[r²SCAN+rVV10] Si₄B₃₀As₄P(001) surface (No. 2): specific surface energy = 1.7 J/m^2
[r2SCAN meta-GGA] La2SnO5 (Pnma), (216) surface: specific surface energy = 0.9 J/m^2
[r2SCAN meta-GGA] Ca₃Pb₂Si₃O₁₁(011̄1) surface (No. 143) (remark: may be polar): specific surface energy = 0.9 J/m^2
[r2SCAN meta-GGA] AgMoO₂(AsO₄) (No. 19), (021) surface plane: specific surface energy = 0.4 J/m^2
[r2SCAN meta-GGA] Sc2TeS2 (Fddd), (100) surface: specific surface energy = 0.5 J/m^2
[r²SCAN+rVV10] Ba₂SnSbO₆(112) surface (No. 123): specific surface energy = 0.8 J/m^2
[r²SCAN+rVV10] CsYSe₂(101̄4) surface (No. 166): specific surface energy = 0.4 J/m^2
[r2SCAN meta-GGA] MgSi₂₃(210) surface (No. 223) (remark: perhaps lowered by a distortion): specific surface energy = 1.1 J/m^2
[r2SCAN meta-GGA] Mn₆CoOs(100) surface (No. 65): specific surface energy = 2.1 J/m^2
[r2SCAN meta-GGA] AlNbO₄(110) surface (No. 109): specific surface energy = 1.1 J/m^2
[HSE12] Ba₂RhPdGa(100) surface (No. 129), 8.9 Å thick film (remark: doubtful: it includes the strain energy of another functional's geometry): specific surface energy = 0.7 J/m^2
[HSE06 hybrid DFT] Ta₄Ru₃Al(110) surface (No. 123), 8.5 Å thick film (remark: doubtful: it includes the strain energy of another functional's geometry): specific surface energy = 2.1 J/m^2
[PET-OMat-S (machine-learned potential)] Y₃Co₂Zn(110) surface (No. 123), 4.7 Å thick film: specific surface energy = 0.9 J/m^2
[r²SCAN+rVV10] NaCuZrSe3 (Pnma), (101) surface: specific surface energy = 0.6 J/m^2
[r2SCAN meta-GGA] Cu₂SnTe₃(010) surface (No. 44), 12.9 Å thick film: specific surface energy = 0.3 J/m^2
[r2SCAN meta-GGA] TiTaB3 (Cmcm), (111) surface: specific surface energy = 3.3 J/m^2
[r²SCAN+D3] LiBe₃NOF₈(112̄0) surface (No. 146): specific surface energy = 0.3 J/m^2
[r2SCAN meta-GGA] beta-OsP₄(221̄) surface, 2 P termination above Os₃P₈: specific surface energy = 1.8 J/m^2
[r2SCAN meta-GGA] Mg₈Hg₈Zn₁₆OS₃₁(100) surface (No. 8): specific surface energy = 0.5 J/m^2
[r2SCAN meta-GGA] ZrFe₄Si₂(100) surface (No. 58), half a plane of Zr termination above Fe: specific surface energy = 2.3 J/m^2
[r2SCAN meta-GGA] CuBeO2 (P42/mmc), (102) surface: specific surface energy = 1.3 J/m^2
[r2SCAN meta-GGA] Cd2Sn2As3P (C2), (210) surface: specific surface energy = 0.6 J/m^2
[r2SCAN meta-GGA] NaSb₃O₈(010) surface (No. 14): specific surface energy = 1.3 J/m^2
[r2SCAN meta-GGA] CsUO₂(SeO₃)Cl(011) surface (No. 14), Cl termination above O: specific surface energy = 0.1 J/m^2